| formula | symmetry | theory | result |
|---|---|---|---|
| HT-lithium cobaltate | - | DFT (PBE) | cell volume V (hexagonal axes) 99.12 Å³; number of atoms in the cell 12 |
| AlB2-type NbB2 | P6/mmm | r2SCAN meta-GGA | cell volume V 27.68 Å³; number of atoms in the cell 3 |
| ScAlIn₂O₆ | R3 | DFT (PBEsol) | cell volume V (hexagonal axes, Z = 3) 340.0 Å³ |
| Sc3In5 | Cmmm | HSE06 hybrid DFT | cell volume V (16 atoms) 362.0 Å³ |